Simulation summary

ZrSnGe [Cmcm]; DFT (r2SCAN); volume of the unit cell (12 atoms) 247.3 Å³
MgCo2B2 [I4/mmm, #139]; hybrid DFT (HSE06); cell volume V 95.29 Å³; number of atoms in the cell 10
RbMgCl3 (rubidium magnesium trichloride) [P6_3/mmc, #194]; r²SCAN+U; volume of the conventional unit cell (Z = 2) 267.1 Å³
Ge2SiC [P-4m2]; DFT (PBEsol); volume of the unit cell 65.08 Å³; number of atoms in the cell 4; volume per atom 16.27 Å³
ZrC2 [P6/mmm, #191]; BEEF-vdW; conventional cell volume (3 atoms) 29.63 Å³; volume per atom 9.876 Å³
CsNa2Sb [Pmmn, #59]; DFT (r2SCAN); volume of the conventional unit cell (8 atoms) 313.9 Å³; volume per atom 39.24 Å³
CuAl4 [I4/m, #87]; DFT (r2SCAN); unit cell volume 149.3 Å³; number of formula units Z 2; volume per atom 14.93 Å³
Mg2Pd9Be7 [Cmmm, #65]; DFT (r2SCAN); unit cell volume 439.2 Å³; number of atoms in the cell 36
Sc2Fe3Al [P6_3/mmc, #194]; DFT (r2SCAN); unit cell volume (12 atoms) 183.4 Å³
Mg5ZnP2BiAs [Amm2]; PET-MAD-S 1.6 (machine-learned potential); unit-cell volume 480.9 Å³; number of atoms in the cell 20
NaSb [P63/mmc]; PBE+D3(BJ); cell volume V (4 atoms) 143.6 Å³
SrCr3Ga5 [Pnma, #62]; DFT (r2SCAN); conventional cell volume 662.8 Å³; number of atoms in the cell 36